Computed values

According to ensemble Monte Carlo (on r²SCAN's valleys corrected by HSE06), ordered GaSb0.25P0.75 (space group P-43m) has an electron peak velocity v_peak of 1.514 10⁷ cm/s, an electron ⟨v⟩ over the first 50 nm travelled at F = 100 kV/cm of 2.54 10⁷ cm/s and a drift velocity of electrons in an electric field of 100 kV/cm of 0.79 10⁷ cm/s.